First-principles data

Formula  Space group  Theory  Result
Sc₂CoNiAl  Imm2  r2SCAN meta-GGA  electric field gradient V_zz at Al 3.83 ×10²¹ V/m²; η_Q(Al) 0.54; absolute value of eQV_zz/h at the aluminum nucleus 13.6 MHz; highest ν_NQR(Al) 3.87 MHz
Ba₂CuAu₃  Fmmm  r2SCAN meta-GGA  electric field gradient V_zz at Cu 5.80 ×10²¹ V/m²; η_Q(Cu) 0.04; absolute value of eQV_zz/h at the copper nucleus 30.8 MHz; highest ν_NQR(Cu) 15.4 MHz
NiGe3P4  I-42m  r2SCAN meta-GGA  electric field gradient V_zz at Ni -0.04 ×10²¹ V/m²; η_Q(Ni) 0.00; absolute value of eQV_zz/h at the nickel nucleus 0.165 MHz; highest ν_NQR(Ni) 0.083 MHz; electric field gradient V_zz at P -7.25 ×10²¹ V/m²; η_Q(P) 0.04
SnSbBS₄  P2₁  r²SCAN+rVV10  electric field gradient V_zz at B 2.45 ×10²¹ V/m²; η_Q(B) 0.03; absolute value of eQV_zz/h at the boron nucleus 2.40 MHz; highest ν_NQR(B) 1.20 MHz